DFT results

crystal	space group	functional	result
In2Ga2PSbAs2	C2	PBE	volume of the unit cell 435.3 Å³; number of formula units Z 2
ordered Mg0.75Zn0.25O	Pm-3m	rigid-ion Morse (force field)	volume of the unit cell 75.28 Å³; number of atoms in the cell 8; volume per atom 9.409 Å³